Q: What does r²SCAN give for Bi2BrF5 [Immm]?
A: The conventional cell volume is 264.2 Å³, the number of atoms in the cell is 16 and the volume per atom is 16.51 Å³.

Q: What does HSE06 give for K2ZnGeCl6 [R3, no. 146]?
A: The unit cell volume (hexagonal axes, 30 atoms) is 1023 Å³.

Task: estimate the r²SCAN result for K3Cu4Fe2S6 [C2/m].
Answer: volume of the unit cell 584.7 Å³, number of formula units Z 2 and volume per atom 19.49 Å³

Q: What does r²SCAN give for SrSnS2 [P4/mmm, no. 123]?
A: The volume of the unit cell is 104.5 Å³ and the number of formula units Z is 1.